Calculated properties

1. monoclinic Ga<sub>2</sub>IrCa<sub>2</sub> (space group C2/c): DFT-r2SCAN shortest Ir–Ga distance 2.50 Å, shortest Ca–Ga distance 3.05 Å
2. monoclinic Al<sub>3</sub>V<sub>4</sub>Hf<sub>2</sub>C<sub>3</sub> (space group C2/c): DFT-r2SCAN shortest V–C distance 1.99 Å, shortest Hf–C distance 2.29 Å, shortest Al–Al distance 2.62 Å
3. orthorhombic C<sub>8</sub>H<sub>17</sub>Cl<sub>4</sub>N<sub>3</sub>O<sub>4</sub>Sn (space group Ima2): r²SCAN+rVV10 shortest N–H distance 1.03 Å, shortest H–C distance 1.09 Å, shortest C–O distance 1.22 Å, shortest H–Cl distance 2.05 Å, shortest Sn–O distance 2.11 Å, shortest Sn–Cl distance 2.38 Å
4. monoclinic C<sub>8</sub>H<sub>12</sub>FeKN<sub>8</sub> (space group C2/c): r²SCAN+rVV10 shortest N–H distance 1.02 Å, shortest C–H distance 1.09 Å, shortest C–N distance 1.16 Å, shortest Fe–C distance 1.91 Å, shortest K–N distance 2.82 Å
5. tetragonal Al<sub>4</sub>AuFe<sub>3</sub> (space group P4/mmm): DFT-r2SCAN shortest Fe–Al distance 2.47 Å, shortest Au–Al distance 2.69 Å
6. cubic SnMgSr<sub>2</sub> (space group Fm-3m): DFT-r2SCAN shortest Sr–Mg distance 3.52 Å, shortest Sr–Sn distance 3.52 Å
7. triclinic C<sub>22</sub>H<sub>24</sub>O<sub>4</sub>S<sub>2</sub> (space group P-1): r²SCAN+rVV10 shortest C–H distance 1.08 Å, shortest C–O distance 1.22 Å, shortest C–C distance 1.35 Å, shortest C–S distance 1.80 Å
8. RbTl2ZnCl5 (space group I4/mcm): r²SCAN+rVV10 shortest Zn–Cl distance 2.26 Å, shortest Tl–Cl distance 3.14 Å, shortest Rb–Cl distance 3.45 Å